First-principles data

We ran r²SCAN+rVV10 on ZrTaTe (P4/nmm) and found that its density is 9.54 g/cm³, its energy above competing phases is 157 meV/atom, its cohesive energy is 6.17 eV/atom and its states at Fermi level is 0.68 per eV per atom. When RbLiOs2O6 (#194) is calculated with r²SCAN, the volume is 13 Å³ per atom. We ran r²SCAN+rVV10 on SrGeS2 (#14) and found that its density is 3.83 g/cm³, its energy above competing phases is 47 meV/atom and its cohesive energy is 4.44 eV/atom. When a sheet of SnZnSe2 (#160) (1-layer-thick film) is calculated with PBE+D3(BJ), the cleavage energy is 0.4 J/m². When NaCa2N (P-3m1) is calculated with phonons alone in r²SCAN, at 300 K, the mean free path of electrons at 300 K in r2SCAN is 35.8 nm. We ran the free ion's multiplets on U2PN2 (#164) and found that its free f ion's effective moment at 300 K is 3.7 μB. We ran r²SCAN on MgMo2Pt (#216) and found that its energy of formation is 0.0 eV per atom. We ran r²SCAN on ZrCu2Zn (#225) and found that its energy of formation is -0.2 eV per atom. We ran r²SCAN+rVV10 on BaZnTh2N4 (#164) and found that its net moment is 0.0 μB per atom. When VNbC2 (#187) is calculated with GGA-PBE, the density of states within about 0.2 eV of the Fermi level is 0.577 states/eV per atom and the mean Fermi velocity is 4.444 10⁵ m/s. We ran r²SCAN+rVV10 on SrB2H6 (#160) and found that its scattering efficiency of the strongest Raman line between 1500 and 3000 cm⁻¹ is 402.4 10⁻⁹ per cm and steradian. We ran r²SCAN, of the electrons alone, at long wavelengths on K4Al3Si3O12Cl (P-43n) and found that its refractive index is 1.484 and its birefringence is 0.000.